First-principles data

Within RPBE against the same structure, rock-salt-derived Mg2N3Nb (space group C2/m, no. 12) (compare: structure) is found to have a ΔE (RPBE) relative to the lower-lying structure in the trial report of 50 meV/atom.

CdI2-type MnO2 (compare: structure) was studied in RPBE against the same structure, where its ΔE (RPBE) relative to the lower-lying structure in the trial report equals -24 meV/atom.

GeSbTi (space group Pnma, no. 62) (compare: structure) was studied in RPBE against the same structure, where its ΔE (RPBE) relative to the lower-lying structure in the trial report equals 37 meV/atom.